| Crystal | Symmetry | Case | Method | Remark | Result |
|---|---|---|---|---|---|
| AsSI | C2/m | constrained to the SbSI lattice | DSH | - | calculated band gap 2.03 eV |
| MoTiSe4 | P-6m2 | - | RPA@r2SCAN | - | formation enthalpy -0.89 eV atom⁻¹ |
| Na2H11PO8 | Pmn2_1 | [100] axis strained uniaxially by +3% | r2SCAN+D3(BJ) | - | E_strain 1.085 meV per atom; uniaxial stress σ (positive in tension) 1.258 GPa |
| MgCu2SnTe4 | I-4 | - | DFT-r2SCAN | - | V/N 30.0 Å^3/atom |
| C17H17NO3 | P2_1/m | - | r2SCAN+rVV10 | - | energy separation ΔE to the next valence band 0.16 eV |
| rhombohedral LaAlO3 | R-3c | Ca on La's site next to Mg on Al's site | DFT-HSE06 | the host may rearrange around Ca_La–Mg_Al(+1); a level of Ca_La–Mg_Al may be missing | net magnetic moment of the defect with charge +1 1 Bohr magnetons |
| LaPtPdIn | P-6m2 | Ni_Pt defect, 1-in-8 replacement | MS1 | - | DOS within ~0.4 eV of EF 0.483 states/eV per atom |
| C18H4Cl4N4S4 | P-1 | - | r2SCAN+rVV10 shifted to the HSE06 gap | - | direct optical absorption onset E_onset at 10 μm⁻¹ 1.97 eV; photovoltaic efficiency limit of a 0.5 μm film from direct optical transitions 17.2 % |
| Pd15CuIn4 | P4/mmm | - | DFT-r2SCAN | - | spectral reflectance R(λ) at 450 nm 57 %; spectral reflectance R(λ) at 550 nm 65 %; spectral reflectance R(λ) at 633 nm 61 %; spectral reflectance R(λ) at 650 nm 61 % |
| Fe3Pt | I4/mmm | - | DFT-r2SCAN | - | formation enthalpy -0.15 eV atom⁻¹ |
| Ni2H | Pnnm | - | DFT-r2SCAN | - | average interband ε2 from 800 to 2500 nm 35.5; spectrally averaged (700–1350 nm) volume-normalised absorption of a small nanosphere in water 4.7 μm² per μm³; spectrally averaged (400–700 nm) volume-normalised absorption of a small nanosphere in water 21.2 μm² per μm³ |
| CePtCd | P-62m | - | DFT-r2SCAN | - | μ_0M_s 0.19 T; degree of spin polarisation at the Fermi energy 32 % |
| kesterite Ag2ZnSnS4 | - | - | DFT-r2SCAN | signs depend on the cell's orientation | SHG coefficient d14 24.6 pm/V; SHG coefficient d31 11.3 pm/V |
| In2GaP3 | P3m1 | ε_biax = -2.25% in the (0001) plane, all other strains zero | GFN1-xTB (tight binding) | - | E_strain 13.55 meV per atom; avg. in-plane stress (+ = tension) -4.050 GPa |
| Ba6SnNb4O18 | R-3m | interstitial H | r2SCAN with HSE06 band edges | - | zero-phonon line (ZPL) for hole capture at q = 0 3.98 eV; structural relaxation energy after a defect of charge 0 captures a hole 0.56 eV; avg. phonon energy (h⁺ capture at q = 0) 86 meV; lower bound on the Huang–Rhys factor S for hole capture in charge state 0 6.5; crossing-point barrier for nonradiative multiphonon hole capture by the center in charge state 0 5.26 eV; Eem (radiative h⁺ capture, initial charge 0) 3.43 eV |
| CaLa2Fe3C6 | Amm2 | - | DFT-r2SCAN | - | G 75 GPa; modulus of elasticity 187 GPa |
| a-Si0.85Mg0.15O1.611N0.159 | - | - | r2SCAN with HSE06's shift | a learned potential made the glass | calculated Tauc band gap 6.327 eV; index of refraction (n) for 633 nm light 1.556 |
| amorphous 76.6ZnO–17SnO2–6.4Al2O3 (mol%) | - | - | r2SCAN+rVV10 | a learned potential made the glass | ρ 5.488 g/cm³; modulus of elasticity 104.993 GPa; average coordination number of the cations 4.493; avg. bond length 1.982 Å; per-atom formation energy -1.814 eV atom⁻¹ |
| Sr4MgTi3O12 | Im-3m | - | DFT-r2SCAN | - | plasma frequency 2.04 eV; root-mean-square Fermi velocity 2.42 ×10⁵ m/s; bulk resistivity × electron mean free path 30.5 ×10⁻¹⁶ Ω m²; spin polarisation of the current -100 % |
| Bi2O2Se | I4/mmm | O migration by the vacancy mechanism, charge: -2, path: the easiest | r2SCAN on a learned potential's paths | - | diffusion barrier 0.20 eV |
| BaAg6In4 | P-6 | - | DFT-r2SCAN | - | density of electronic states at εF 0.46 per eV per atom |
| Hf4Co7Ge6 | Im-3m | Ta_Hf defect, 1-in-8 replacement | DFT-r2SCAN | - | DOS within ~0.4 eV of EF 0.545 states/eV per atom |
| LaMg4Ir2 | P4_2/mnm | - | DFT-r2SCAN | - | density of electronic states at εF 0.33 per eV per atom |
| γ-CuI | F-43m | - | PBEsol, with HSE06's band energies | - | ambipolar carrier mobility 182 cm²/Vs |
| Sr4Mg3Al | P4/mmm | - | DFT-r2SCAN | - | N_4d(EF) of Sr in states/(eV·Sr atom) 0.88; N_3p(EF) of Al in states/(eV·Al atom) 0.77 |
| La3Ge3Si | Imm2 | - | DFT-r2SCAN | - | K0 73 GPa |
| Ca2Pt4Ge3Sb | P-4m2 | Mössbauer hyperfine parameters of 121Sb | DFT-r2SCAN | - | isomer shift (IS) at the Sb site relative to InSb 0.83 mm/s; Sb quadrupole coupling constant 5.94 mm/s; zz component of the Sb electric-field-gradient tensor in its principal axis system -13.5 ×10²¹ V/m²; ηQ(Sb) 0.00 |
| Mg3Hg5S6Se2 | P3m1 | - | DFT-r2SCAN | - | V/N 25.6 Å^3/atom |
| fluorite-type PtIn2 (111)/cubic GaP (111)B interface | - | - | r2SCAN+rVV10 with HSE06 band edges | this method failed a lab check: a barrier's change between two metals on one substrate | electron Schottky barrier 1.60 eV; hole Schottky barrier 0.61 eV |
| ScAlTiO5 | Cmc21 | F substituting for O (site 4 of 5), 1 in 30 | DFT-HSE06 | - | calculated widest gap in the density of states around EF 3.004 eV; calculated energy gap between occupied and unoccupied states 2.088 eV; net magnetic moment of the simulation cell (spin only) 1 Bohr magnetons; maximum site-projected spin moment 0.711 Bohr magnetons |
| Cs2KSrPb2Po(CO3)2F3 | P3m1 | - | DFT-HSE06 | - | calculated min. direct gap 1.72 eV |
| Zr3N4 | R-3m | - | DFT-r2SCAN | without LO-TO splitting | top zone-centre optical mode 683 1/cm |